At the r2SCAN+rVV10 level, C20H13Cl2N3 in P-1, no. 2 shows an energy above hull of 290 meV/atom, a cohesive energy of 5.29 eV/atom and a density of 1.54 g/cm³.